Hf(CN2)2 (space group Pbcn), Mn on Hf's site by the study of a defect (r²SCAN, against HSE06's band edges) => ΔEf of the defect at midgap under optimal growth conditions for its formation 1.83 eV
hafnon (HfSiO₄), hydrogen in an interstitial position by the study of a defect (r²SCAN, against HSE06's band edges) => ΔEf of the defect at midgap under optimal growth conditions for its formation 1.80 eV
ordered PbZr₀.₄Ti₀.₆O₃ (space group #25), hydrogen in an interstitial position by the study of a defect (r²SCAN, against HSE06's band edges) => ΔEf of the defect at midgap under optimal growth conditions for its formation 0.35 eV
Sr₆Si₂O (space group #14), phosphorus in an interstitial position by the study of a defect (r²SCAN, against HSE06's band edges) => ΔEf of the defect at midgap under optimal growth conditions for its formation 0.23 eV, energy to form the interstitial from its elemental reservoir at a mid-gap Fermi level -2.98 eV